Calculated properties

Al3PAsSb (No. 156), +2.4% isotropic strain within the (11-20) plane by B3PW91 → theoretical band gap 1.41 eV
Rb3Ta2AsS11 (Cc), on the r2SCAN+rVV10 structure by DD-RSH-CAM with spin-orbit coupling → theoretical band gap 3.44 eV [observed: optical gap 2.21 eV (powder, electronic absorption spectroscopy)]
L10 NiPt (P4/mmm), +2.4% biaxial strain in the (100) plane by WC → theoretical band gap 0.00 eV [observed: unstrained Pt0.5Ni0.5 (alloy, disordered fcc, Fm-3m): band gap 0 eV (a metal, no gap)]
InScN2 (P-3m1), on the lattice of GaScN2 by r²SCANh → theoretical band gap 2.74 eV
PtPdAgO4 (No. 74) by HSE06 → theoretical band gap 1.66 eV
MnLiP4O12 (No. 1) by HSE06 → theoretical band gap 3.39 eV
Ca3Y3MnSe8 (R-3m) by HSE06 → theoretical band gap 0.00 eV
Na2HF4 (No. 10) by HSE06 → theoretical band gap 4.20 eV
GaAl3C2O2 (No. 42), under uniaxial strain of -0.8% in the [010] direction by SCAN+rVV10 → theoretical band gap 1.29 eV
tripotassium hexachloromolybdate (K3MoCl6) (No. 14) by HSE06 → theoretical band gap 3.74 eV
C10H14MnO9 (P-1) by HSE06 → theoretical band gap 4.61 eV
C3H6N6O5 (No. 14), under 1.5 GPa pressure by HSE06+D3(BJ) → theoretical band gap 3.27 eV